DFT results

compound; symmetry; functional; result
PRuTi; Pnma; r2SCAN; "unscreened plasma energy of free electrons 2.68 eV; least unscreened plasma energy over polarisations 2.44 eV; lowest plasmon 7.70 eV; sunlight absorbed by an opaque piece 45 %; daylight through a 10 nm film 18 %; width of hyperbolic range 0.00 eV"
CuMnRh2; P4/mmm; r2SCAN; "unscreened plasma energy of free electrons 5.83 eV; least unscreened plasma energy over polarisations 5.18 eV; plasmonic quality −ε1/ε2 at 633 nm 0.12; sunlight absorbed by an opaque piece 31 %; daylight through a 10 nm film 15 %; width of hyperbolic range 0.00 eV"